LaBN₂ [P2₁] by r2SCAN => unit-cell volume 105.2 Å³, number of atoms in the cell 8
Sr₂CaTl [I4̄] by r2SCAN+rVV10 => cell volume (32 atoms) 1289 Å³
MgPb₂S₂Se [Imm2] by PET-OMat-S (machine-learned potential) => unit cell volume 302.3 Å³, number of formula units Z 2
La2Zn2AsP [C2/m] by r2SCAN => unit cell volume 521.2 Å³, number of formula units Z 4
LiAgO [Cmme] by r2SCAN => volume of the conventional unit cell (Z = 4) 146.8 Å³, volume per atom 12.23 Å³
Pd₂PtAg₂ [R3̄m] by r2SCAN => volume of the conventional unit cell (hexagonal axes) 236.7 Å³, number of formula units Z 3
GeNH₆F [R3m] by r2SCAN+D3(BJ) => conventional cell volume (hexagonal axes, Z = 3) 269.1 Å³, volume per atom 9.966 Å³
La₇Ir₅ [C2/m] by r2SCAN => volume of the unit cell 671.3 Å³, number of atoms in the cell 24
TaReSe₃Te [P3m1] by LDA => volume of the unit cell 122.9 Å³, number of formula units Z 1
beta-sodium azide by r2SCAN+rVV10 => volume of the conventional unit cell (hexagonal axes) 167.6 Å³, number of atoms in the cell 12
NaAgC₂ [P4/mmm] by r2SCAN => unit cell volume (4 atoms) 73.11 Å³
YCo2Si [Cmcm] by r2SCAN => conventional cell volume 246.9 Å³, number of formula units Z 4
Rb₂VCl₃F [Immm] by PBEsol (remark: not the ground state) => volume of the unit cell (14 atoms) 339.2 Å³
KNi₃Br₇ [R3] by r2SCAN+rVV10 => unit cell volume (hexagonal axes, Z = 3) 818.1 Å³
AsS₂ [C2] by HSE06+D3(BJ) => cell volume V (24 atoms) 522.3 Å³
ReC4N3 [R-3c] by r2SCAN => unit cell volume (hexagonal axes, Z = 6) 478.6 Å³